Calculated properties

Na6Si3OS8 (P21/c) | r2SCAN+rVV10 | unit cell volume (Z = 4) 1537 Å³